Task: estimate the MS-PBEl result for monoclinic Al6N3P2As [Pm].
Answer: density of states within about 0.4 eV of the Fermi energy 0.033 states/eV per atom